DFT results

Calculations on In₂AsBr [P6̄m2, hexagonal] with rev-vdW-DF2 yield a conventional cell volume (Z = 2) of 298.4 Å³ and a volume per atom of 37.30 Å³.

With HSE06, we obtain for CdZn₅SSe₅ [P3m1, trigonal] a volume of the conventional unit cell of 282.3 Å³, a number of atoms in the cell of 12 and a volume per atom of 23.53 Å³.

With PBEsol, we obtain for SrAuZn3 [I4mm] a volume of the conventional unit cell (10 atoms) of 201.1 Å³.

With LDA, we obtain for TiAgCu4 [F-43m] a volume of the conventional unit cell of 300.4 Å³, a number of formula units Z of 4 and a volume per atom of 12.52 Å³.

With SevenNet-0 (machine-learned potential), we obtain for La₃Os₄Fe₄B₆ [Fmm2, orthorhombic] a conventional cell volume (68 atoms) of 906.0 Å³.

Calculations on NaBiSe₂ [P3m1, trigonal] with PBE yield a unit cell volume of 137.5 Å³ and a number of formula units Z of 1.

Calculations on ZnSnF₆ [Fm3̄m, cubic] with PBEsol yield a unit cell volume (32 atoms) of 508.6 Å³ and a volume per atom of 15.89 Å³.

With r²SCAN+rVV10, we obtain for K2InPuCl8 [P2/m] a unit cell volume (Z = 1) of 364.2 Å³.

Calculations on Cu3TaSeS3 [R3m] with PBE yield a unit-cell volume (hexagonal axes, 24 atoms) of 526.7 Å³.

With r2SCAN, we obtain for CrB-type ZrCu a cell volume of 139.2 Å³, a number of formula units Z of 4 and a volume per atom of 17.40 Å³.

Calculations on Li₃Lu₂Te₄ [R3̄m, rhombohedral] with r2SCAN yield a volume of the conventional unit cell (hexagonal axes, 27 atoms) of 698.5 Å³.

With PBEsol, we obtain for InSb [P6̄m2, hexagonal] a unit cell volume (Z = 1) of 51.99 Å³.

Calculations on LaCo₂Zn₂ [I4/mmm, tetragonal] with r2SCAN yield a unit-cell volume (10 atoms) of 166.9 Å³ and a volume per atom of 16.69 Å³.

With r²SCAN+rVV10, we obtain for Pb₃₁FeSe₃₂ [Pm3̄m, cubic] a volume of the unit cell of 1832 Å³ and a number of atoms in the cell of 64.

Calculations on LiH₃SO [C2/m, monoclinic] with r²SCAN+D3(BJ) yield a unit cell volume (Z = 4) of 268.6 Å³ and a volume per atom of 11.19 Å³.

With HSE06, we obtain for AgGaTe₂ [P4̄m2, tetragonal] a cell volume V (Z = 1) of 123.5 Å³ and a volume per atom of 30.88 Å³.

With r2SCAN, we obtain for AuSn₄ [I4₁/a, tetragonal] a conventional cell volume (20 atoms) of 523.8 Å³.

With PET-OMat-S (machine-learned potential), we obtain for zinc-blende ZnSe [F-43m] a unit cell volume of 189.1 Å³ and a number of formula units Z of 4.

Calculations on Ac₂OH₄ [R3̄m, rhombohedral] with SevenNet-0 (machine-learned potential) yield a conventional cell volume (hexagonal axes, Z = 3) of 297.1 Å³.

With r2SCAN, we obtain for Ti₈NbGa₂SbH₃ [P4/mmm, tetragonal] a unit cell volume of 204.6 Å³ and a number of atoms in the cell of 15.

With r2SCAN, we obtain for Na₂BeH₄ [P2₁/m, monoclinic] a volume of the conventional unit cell of 162.7 Å³, a number of formula units Z of 2 and a volume per atom of 11.62 Å³.

With PET-MAD-S 1.6 (machine-learned potential), we obtain for Au₂MgSiS₄ [Pmn2₁, orthorhombic] a cell volume V (16 atoms) of 349.0 Å³ and a volume per atom of 21.81 Å³.

Calculations on A15 V₃Ni with rVV10 yield a unit cell volume of 103.1 Å³, a number of formula units Z of 2 and a volume per atom of 12.89 Å³.

With r²SCAN+rVV10, we obtain for Th3IrO4H5 [P4/mmm] a unit cell volume of 146.2 Å³ and a number of atoms in the cell of 13.